Simulation summary

We ran r2SCAN meta-GGA on ScNiZn<sub>4</sub> (Pmma) and found that its product of resistivity and electron mean free path along the least favourable axis is 24.0 ×10⁻¹⁶ Ω m².
We ran r2SCAN meta-GGA on Ca2Cu3O5 (Cmmm) (at 300 K) and found that its single-grain lattice thermal conductivity κ<sub>l</sub> (a axis, 100 nm grain) is 7.1 W/(m·K), its b-axis lattice thermal conductivity of a single 100 nm grain is 4.5 W/(m·K) and its lattice thermal conductivity along the c axis within a single 100 nm grain is 4.6 W/(m·K).
When Ni<sub>4</sub>IrPt<sub>5</sub> (P4/mmm) is calculated with r2SCAN meta-GGA, the bare conduction-electron plasma energy E<sub>p</sub> is 5.93 eV, the minimum unscreened plasma energy over polarizations is 4.82 eV, the localised surface plasmon Q factor (−ε<sub>1</sub>/ε<sub>2</sub>) for 633 nm light is 0.79, the total solar absorptance of an opaque surface is 25 %, the visible light transmittance of a 10 nm film is 17 % and the spectral width of the hyperbolic regime is 0.00 eV.
We ran DFT-LDA on indium vanadate (Cmcm) (+1.5% biaxial strain parallel to (100)) and found that its strain energy is 2.011 meV/atom and its average in-plane stress (tensile positive) is 1.618 GPa.
When InCuGa<sub>2</sub>Te<sub>4</sub> (I-42m) is calculated with PET-OMat-S (machine-learned potential), the E<sub>f</sub> is -0.2 eV atom⁻¹.
We ran r2SCAN meta-GGA on a neutral Ga vacancy in chalcopyrite InGaP2 (I-42d) (Ga-rich) (remark: ends as P on Ga's site beside a vacancy of P) and found that its formation energy before relaxation is 4.87 eV and its total magnetic moment change ΔM is 1 Bohr magnetons.
We ran HSEsol on the CaCu<sub>2</sub>Zn<sub>2</sub> (100) surface (I4/mmm) (6.2 Å thick) and found that its computed band gap is 0.0 eV.
We ran r2SCAN+U on Mn<sub>6</sub>O<sub>7</sub>F<sub>5</sub> (P1) and found that its saturation magnetization is 1.41 T.
We ran r2SCAN meta-GGA on Nb<sub>3</sub>Si (I-4) (for T = 300 K) and found that its median mean free path of heat carriers is 62 nm, its median group speed of heat-conducting phonon modes is 3.0 km s⁻¹ and its median τ<sub>ph</sub> (heat carriers) is 19 ps.
We ran r2SCAN meta-GGA on Sr<sub>4</sub>OF<sub>6</sub> (P4<sub>2</sub>/nmc) (for T = 300 K) and found that its median mean free path of heat carriers is 35 nm, its median group speed of heat-conducting phonon modes is 2.6 km s⁻¹ and its median τ<sub>ph</sub> (heat carriers) is 11 ps.
When Dy4Mg2HfZrO12 (P-1) is calculated with HSE06 hybrid DFT (remark: 4f levels left out), the computed E<sub>g</sub> (direct) is 6.45 eV.
We ran r2SCAN meta-GGA on AuTi<sub>4</sub>N<sub>3</sub> (P6<sub>3</sub>/mmc) and found that its shear modulus is 115 GPa, its E is 296 GPa, its ν is 0.29, its volumetric mass density is 7.85 g/cm^3, its bulk modulus of elasticity is 230 GPa and its universal elastic anisotropy (A<sub>U</sub>) is 0.20.
We ran r2SCAN shifted to the HSE06 gap on BaGeN<sub>2</sub> (Cmce) and found that its a-axis refractive index at 589 nm is 2.34, its refractive index at 589 nm for light polarized along b is 2.32 and its n<sub>c</sub>(589 nm) is 2.34.
When LaYZnGa (F-43m) is calculated with r2SCAN meta-GGA, the shear modulus is 36.6 GPa, the E is 91.3 GPa, the ν is 0.25, the volumetric mass density is 6.08 g/cm^3, the bulk modulus of elasticity is 60.3 GPa and the universal elastic anisotropy (A<sub>U</sub>) is 0.54.
We ran r2SCAN meta-GGA on BaSrBiMgO<sub>6</sub> (F-43m) and found that its E<sub>f</sub> is -2.2 eV atom⁻¹.
When BaMgS<sub>2</sub> (Cmcm) is calculated with r2SCAN+rVV10 (remark: elastically unstable), the volumetric mass density is 3.60 g/cm^3.